First-principles data

## NaKCs₄As₂ in P6̄m2, #187
r²SCAN results
cell volume V (8 atoms): 339.5 Å³

## C₁₃H₁₄ClN₃O₃Pt in P1̄, #2
r2SCAN+rVV10 results
unit-cell volume: 679.0 Å³
number of atoms in the cell: 70
volume per atom: 9.700 Å³

## PtMoNb₂ in Immm, #71
PET-OMat-S (machine-learned potential) results
conventional cell volume: 136.1 Å³
number of atoms in the cell: 8

## BiVLiNaO₆ in R3, #146
revPBE results
unit cell volume (hexagonal axes): 418.5 Å³
number of atoms in the cell: 30